Computed values

Within r2SCAN, LaMgGa6 (space group Pmm2) is found to have an ε′(633 nm) of -18 and an imaginary part of the dielectric function at 633 nm of 29. LaPtSn₃ (space group Cmmm, #65) was studied in r2SCAN, where its ε′(633 nm) equals 3.9 and its imaginary part of the dielectric function at 633 nm equals 20.